Computed values

| compound | space group | theory | magnetic moment [Bohr magnetons per atom] |
|---|---|---|---|
| Rh2Pt3Cu3 | Immm | r2SCAN | 0.0 |